Simulation summary

Crystal, Space group, System, Method, Remark, Result
Hf2Sn2S7Se, "Pm, No. 6", "Al_{Sn} defect (next to 4 S and 2 Se), 1 in 4", r2SCAN+D3(BJ), -, substitution energy -0.70 eV
DyMg7, "Cmcm, No. 63", -, r2SCAN, -, shear modulus 12 GPa; Young's modulus 32 GPa
sodalite-type Ca4Al6O12S, "I-43m, No. 217", -, r2SCAN, -, highest polar longitudinal frequency 910 cm-1
MoAl31Sb8As24, "Cm, No. 8", -, HSE06, -, calculated band gap 0.72 eV
Au2SnTe2S, "Cmc21, No. 36", -, r2SCAN+rVV10, -, volume 28.9 Å³ per atom
C22H8NiO6S12, "P21/c, No. 14", -, LDA, -, hole mass (harmonic mean over directions) 1.397 m_e
K2MgWO2(PO4)2, "P41212, No. 92", -, r2SCAN, -, electron density of states mass 13 m_e; effective density of conduction states at 300 K 1.2e+21 per cm³; distance to the next conduction band 0.00 eV; hole mass 26 m_e; hole density of states mass 14 m_e; effective density of valence states at 300 K 1.4e+21 per cm³
amorphous In47Hf27Sn19W7 oxide, -, -, r2SCAN+rVV10, a learned potential made the glass, Cahill-Pohl minimum thermal conductivity at 300 K 0.86 W/(m K); Cahill-Pohl minimum thermal conductivity at high temperature 0.95 W/(m K); longitudinal speed of sound 4.70 km/s; transverse speed of sound 2.40 km/s